DFT-LDA run on CuO4Sr2 (space group I4/mmm) finished: volume of the conventional unit cell = 173.6 Å³, number of atoms in the cell = 14
hybrid DFT (HSE06) run on MgCdSSe (space group R3m) finished: conventional cell volume (hexagonal axes) = 309.2 Å³, number of formula units Z = 3, volume per atom = 25.77 Å³
DFT (r2SCAN) run on CMo2Si2Th (space group P4/mmm) finished: unit cell volume = 96.06 Å³, number of atoms in the cell = 6, volume per atom = 16.01 Å³
DFT (r2SCAN) run on OSi2Sr6 (space group P2_1/c) finished: volume of the unit cell = 567.2 Å³, number of formula units Z = 2, volume per atom = 31.51 Å³
DFT (PBEsol) run on AsGe2Ni4SbY2 (space group Amm2) finished: cell volume = 328.7 Å³, number of atoms in the cell = 20, volume per atom = 16.44 Å³
r²SCAN+rVV10 run on CdZnSe2 (space group Pnma) finished: volume of the conventional unit cell = 388.3 Å³, number of formula units Z = 4, volume per atom = 24.27 Å³
PET-OMat-S (machine-learned potential) run on Co2AgSn (space group Fm-3m) (remark: not the ground state) finished: conventional cell volume (Z = 4) = 231.8 Å³, volume per atom = 14.49 Å³
DFT (r2SCAN) run on Al4ScY3 (space group P4/mmm) finished: unit cell volume = 178.5 Å³, number of atoms in the cell = 8
DFT (PBEsol) run on Heusler MnRu2Sn (remark: not the ground state) finished: unit cell volume (Z = 4) = 232.7 Å³, volume per atom = 14.54 Å³
DFT (r2SCAN) run on O2Ti (space group C2) finished: unit cell volume = 340.1 Å³, number of formula units Z = 8
r²SCAN+rVV10 run on rhombohedral Sb finished: unit cell volume (hexagonal axes, 6 atoms) = 183.9 Å³
r²SCAN+rVV10 run on GeS4Si (space group I-4) finished: unit cell volume (12 atoms) = 270.1 Å³